Lu6SbTe5 (P-3m1) by r2SCAN+rVV10 -> formation energy from the elements -1.27 eV/atom
Ni₂Sn₂Sr (I4/mmm) by DFT (r2SCAN) -> formation energy from the elements -0.39 eV/atom
AgI₄O₁₂Rb (P1) by DFT (r2SCAN) -> formation energy from the elements -0.44 eV/atom
F₁₃Fe₄ (C2) by r2SCAN+U -> formation energy from the elements -2.43 eV/atom
Ba₂CuO₆Tc (I4/mmm) by DFT (r2SCAN) -> formation energy from the elements -2.10 eV/atom
Au₄Y (I4/m) by DFT (r2SCAN) -> formation energy from the elements -0.62 eV/atom
Mo₂NP (P6̄m2) by DFT (PBE) -> formation energy from the elements -0.39 eV/atom
NTaV (P4/nmm) by PET-OMAD-S (machine-learned potential) -> formation energy from the elements -1.02 eV/atom